Simulation summary

With DFT-r2SCAN, we obtain for Sn2Ir2Mg (No. 164) (biaxially strained by +0.75% in the (11-20) plane) a strain perpendicular to the (11-20) plane of -0.724 %.